First-principles data

compound, space group, system, method, remark, trap level Et − Ev (+/0) [eV], trap depth Ec − Et (+/0) [eV]
tetragonal Cu2MgO4, I4_1/a, Cl_O, r2SCAN with HSE06 band edges, further charges may be stable, 2.00, 0.12